crystal & space group & theory & result \\
\hline
MoPd$_{6}$Ag & P4/mmm & r²SCAN & formation energy relative to the convex hull 8 meV/atom; cohesive energy per atom 4.22 eV per atom; density of states at the Fermi level 0.55 per eV per atom; Sommerfeld parameter γ from the bare DOS at E$_{F}$ 10.40 mJ/(mol K²); theoretical density 11.55 g/cc \\
ordered AuIn$_{0.5}$Ga$_{0.5}$Te$_{2}$ & I$\bar{4}$ & r2SCAN+rVV10 & formation energy relative to the convex hull 41 meV/atom; cohesive energy per atom 3.15 eV per atom; density of states at the Fermi level 0.003 per eV per atom; Sommerfeld parameter γ from the bare DOS at E$_{F}$ 0.024 mJ/(mol K²); theoretical density 7.26 g/cc; formation energy with SOC -0.219 eV per atom \\
Ti$_{3}$Pd$_{4}$Si$_{4}$ & Immm & r²SCAN & formation energy relative to the convex hull 74 meV/atom; cohesive energy per atom 5.20 eV per atom; density of states at the Fermi level 0.29 per eV per atom; Sommerfeld parameter γ from the bare DOS at E$_{F}$ 7.5 mJ/(mol K²); theoretical density 6.86 g/cc \\
Fe2Rh7Pt2 & P-1 & r²SCAN & formation energy relative to the convex hull 51 meV/atom; cohesive energy per atom 5.45 eV per atom; density of states at the Fermi level 1.07 per eV per atom; Sommerfeld parameter γ from the bare DOS at E$_{F}$ 27.8 mJ/(mol K²); theoretical density 13.33 g/cc; formation energy with SOC -0.101 eV per atom \\
Ca$_{2}$CuAl$_{7}$ & P$\bar{4}$m2 & r²SCAN & formation energy relative to the convex hull 50 meV/atom; cohesive energy per atom 3.56 eV per atom; density of states at the Fermi level 0.23 per eV per atom; Sommerfeld parameter γ from the bare DOS at E$_{F}$ 5.4 mJ/(mol K²); theoretical density 2.75 g/cc \\
RuAu$_{2}$Zn$_{5}$ & I4/mmm & r²SCAN & formation energy relative to the convex hull 29 meV/atom; cohesive energy per atom 2.74 eV per atom; density of states at the Fermi level 0.31 per eV per atom; Sommerfeld parameter γ from the bare DOS at E$_{F}$ 5.76 mJ/(mol K²); theoretical density 11.67 g/cc; formation energy with SOC -0.181 eV per atom \\
Zr$_{2}$Cr$_{4}$Ga$_{3}$C$_{3}$ & C2/c & r²SCAN & formation energy relative to the convex hull 0.0 meV/atom; cohesive energy per atom 5.17 eV per atom; density of states at the Fermi level 0.36 per eV per atom; Sommerfeld parameter γ from the bare DOS at E$_{F}$ 10.2 mJ/(mol K²); theoretical density 6.94 g/cc \\
La$_{2}$Ni$_{5}$Zn$_{5}$ & Pmmm & r²SCAN & formation energy relative to the convex hull 51 meV/atom; cohesive energy per atom 3.52 eV per atom; density of states at the Fermi level 0.58 per eV per atom; Sommerfeld parameter γ from the bare DOS at E$_{F}$ 16.4 mJ/(mol K²); theoretical density 7.93 g/cc \\